r2SCAN+rVV10 predicts that CdP2 in Pna21 has a volume of the conventional unit cell of 277.1 Å³ and a number of atoms in the cell of 12.
r²SCAN predicts that L12 Pt3Ti has a volume of the conventional unit cell (Z = 1) of 60.64 Å³.
GGA-PBE gives SnGeO4 in I4_1md a volume of the conventional unit cell of 268.8 Å³, a number of atoms in the cell of 24 and a volume per atom of 11.20 Å³.
GGA-PBEsol gives ferroelectric NbLiO3 in R3c a volume of the conventional unit cell (hexagonal axes) of 315.6 Å³ and a number of formula units Z of 6.
DFT-LDA predicts that Sc2CF2 in P-3m1 has a volume of the conventional unit cell of 58.01 Å³, a number of atoms in the cell of 5 and a volume per atom of 11.60 Å³.
GGA-PBEsol predicts that ZnHgSiSe2S2 in P-4 has a volume of the conventional unit cell (14 atoms) of 318.6 Å³ and a volume per atom of 22.76 Å³.
r²SCAN gives RuSi64 in P-43m a volume of the conventional unit cell (65 atoms) of 1294 Å³ and a volume per atom of 19.90 Å³.
MACE-MPA-0 (machine-learned potential) predicts that GaAl2P2As in Imm2 has a volume of the conventional unit cell of 259.6 Å³ and a number of formula units Z of 2.
r²SCAN predicts that Na2Mo2O7 in Cmce has a volume of the conventional unit cell (88 atoms) of 1254 Å³.
HSE predicts that K2RbOCl in P4/mbm has a volume of the conventional unit cell (Z = 2) of 286.0 Å³ and a volume per atom of 28.60 Å³.
r2SCAN+rVV10 gives AlOs2Mo in Fm-3m a volume of the conventional unit cell of 228.1 Å³ and a number of atoms in the cell of 16.
GFN1-xTB (tight binding) predicts that rock salt BN has a volume of the conventional unit cell of 43.72 Å³ and a number of atoms in the cell of 8.
HSE predicts that ilmenite SnCdO3 has a volume of the conventional unit cell (hexagonal axes, Z = 6) of 392.2 Å³ and a volume per atom of 13.07 Å³.
r²SCAN gives CaCu5-type Ni5La a volume of the conventional unit cell of 83.89 Å³ and a number of atoms in the cell of 6.
HSE gives Ga2Si2S5O in Cm a volume of the conventional unit cell of 363.3 Å³, a number of atoms in the cell of 20 and a volume per atom of 18.17 Å³.
MACE-MPA-0 (machine-learned potential) gives Y4AsSb3 in Cmmm a volume of the conventional unit cell of 460.0 Å³ and a number of formula units Z of 2.